Calculated properties

* ZrRhPtIn (I-4m2): PBEsol minimum optical phonon frequency ω_min at the Γ point (imaginary modes negative) 117.5 cm^-1
* Al4NPAs2 (P-4m2, tetragonal): PBEsol minimum optical phonon frequency ω_min at the Γ point (imaginary modes negative) 83.10 cm^-1
* TaAlCa2O6 (Fm-3m, cubic): PBEsol minimum optical phonon frequency ω_min at the Γ point (imaginary modes negative) -199.7 cm^-1, relative permittivity εr (electronic contribution, averaged over directions) 4.430, polarization-averaged long-wavelength refractive index 2.105, signed birefringence (nε − nω) 0.000
* PtRh2MgB (P4/mmm, tetragonal): AM05 minimum optical phonon frequency ω_min at the Γ point (imaginary modes negative) 95.98 cm^-1
* MoN (P6_3/mmc, hexagonal): SevenNet-0 (machine-learned potential) minimum optical phonon frequency ω_min at the Γ point (imaginary modes negative) 85.72 cm^-1
* Pt2Si (I4/mmm, tetragonal), +2% uniaxial strain along [001]: MACE-MPA-0 (machine-learned potential) minimum optical phonon frequency ω_min at the Γ point (imaginary modes negative) 136.3 cm^-1
* ordered ScTe0.5Se1.5 (P1, triclinic), -4.5% biaxial strain in the (010) plane: SOGGA minimum optical phonon frequency ω_min at the Γ point (imaginary modes negative) 39.33 cm^-1
* PtBa4P (P2/m, monoclinic), +0.5% biaxial strain in the (010) plane: PBEsol minimum optical phonon frequency ω_min at the Γ point (imaginary modes negative) 44.67 cm^-1
* ordered In0.5Ga0.5P0.25Sb0.75 (P3m1, trigonal), -1.6% uniaxial strain along [0001]: PBEsol minimum optical phonon frequency ω_min at the Γ point (imaginary modes negative) 24.15 cm^-1
* SeOF2 (P1, triclinic), at 3 GPa: rVV10 minimum optical phonon frequency ω_min at the Γ point (imaginary modes negative) 137.6 cm^-1
* ordered AlP0.8As0.2 (I-4m2, tetragonal): PET-OMAD-S (machine-learned potential) minimum optical phonon frequency ω_min at the Γ point (imaginary modes negative) 81.37 cm^-1, mean κ_lat (T = 300 K) 40.04 W/mK, lattice thermal conductivity κ⊥ (normal to c) at 300 K 47.29 W/mK, isotopically pure lattice thermal conductivity κ_pure at 300 K, averaged over x, y and z 40.04 W/mK
* Al2W (Cmcm, orthorhombic), at 3 GPa: PBEsol minimum optical phonon frequency ω_min at the Γ point (imaginary modes negative) 127.1 cm^-1
* ZnSrGe2O6 (R-3, rhombohedral): MACE-MPA-0 (machine-learned potential) minimum optical phonon frequency ω_min at the Γ point (imaginary modes negative) 78.98 cm^-1
* CdInIr2 (P4/mmm, tetragonal): PBEsol minimum optical phonon frequency ω_min at the Γ point (imaginary modes negative) 105.3 cm^-1
* AlIn2N2As (P3m1, trigonal): PBEsol minimum optical phonon frequency ω_min at the Γ point (imaginary modes negative) 21.18 cm^-1
* AgY2Cd (P4/mmm, tetragonal), +2.4% biaxial strain in the (001) plane: WC minimum optical phonon frequency ω_min at the Γ point (imaginary modes negative) 75.43 cm^-1
* Rh2AlSc (Fm-3m, cubic): rev-vdW-DF2 minimum optical phonon frequency ω_min at the Γ point (imaginary modes negative) 188.1 cm^-1
* Cs2PtH4 (I4/mmm): PET-MAD-S 1.6 (machine-learned potential) minimum optical phonon frequency ω_min at the Γ point (imaginary modes negative) 41.27 cm^-1
* ordered Cd0.25Hg0.25Zn0.5Te (I-4, tetragonal): PET-OMAD-S (machine-learned potential) minimum optical phonon frequency ω_min at the Γ point (imaginary modes negative) 32.50 cm^-1
* SnWS2Se2 (P-3m1, trigonal): vdW-DF2 minimum optical phonon frequency ω_min at the Γ point (imaginary modes negative) 27.89 cm^-1
* ordered Sc2In0.5Al0.5 (P-6m2, hexagonal), +4.5% shear strain between [0001] and [1-100]: PET-MAD-S 1.6 (machine-learned potential) minimum optical phonon frequency ω_min at the Γ point (imaginary modes negative) 77.03 cm^-1
* Pb2MgI6 (C2/m, monoclinic), +3% uniaxial strain along [010], other dimensions held: HSE06+D3(BJ) minimum optical phonon frequency ω_min at the Γ point (imaginary modes negative) 12.01 cm^-1
* HfSi2GeO8 (Cmm2, orthorhombic): MACE-MPA-0 (machine-learned potential) minimum optical phonon frequency ω_min at the Γ point (imaginary modes negative) 112.6 cm^-1
* PtTi3Hf2 (R-3m, rhombohedral): HSEsol minimum optical phonon frequency ω_min at the Γ point (imaginary modes negative) 57.58 cm^-1